Compound & Symmetry & Case & Functional & Remark & Result \\
\hline
Ca₂GeI₆ & P3̄1m, #162 & - & r²SCAN+rVV10 & - & theoretical smallest valence-to-conduction band separation at the same k-point 3.28 eV; bandgap calculated with spin–orbit coupling (SOC) 3.16 eV \\
Ca₆S₅Se & C2/m, #12 & uniaxial strain ∥ [100]: -2% & MACE-MPA-0 (machine-learned potential) & - & cell volume per atom 23.7 Å^3/atom \\
molybdite (molybdenum trioxide) & - & point defect Oᵢ & r²SCAN+rVV10 with HSE06 band edges & - & zero-phonon line for hole capture in charge state 0 1.74 eV; relaxation energy for hole capture in charge state 0 1.04 eV; vertical emission energy for radiative hole capture by the 0 state 0.70 eV; emission linewidth at 300 K for hole capture by the 0 charge state 0.66 eV \\
I4/mmm In(101) on P63/mmc K3Sb(0001) & - & - & r²SCAN+rVV10 with HSE06 band edges & this method failed a lab check: a barrier's change between two metals on one substrate & E_c − E_F at the interface -0.112 eV; E_F − E_v at the interface 0.980 eV \\
silicon telluride (Si₂Te₃) & P3̄1m, #162 & two-dimensional crystal, thickness of 2 layers & r²SCAN+rVV10 & - & cleaving energy 0.33 J/m2 \\
Nb₃RhSe₆ & P6₃22, #182 & - & r²SCAN & - & resistivity–mean free path product along the worst axis 65.9 ×10⁻¹⁶ Ω m² \\
AuNb₅Ta₆ & Immm, #71 & - & r²SCAN & - & formation energy from the elements -0.03 eV/atom \\
In₂MgGeO₆ & R3, #146 & - & r²SCAN & - & static relative permittivity 11.9 \\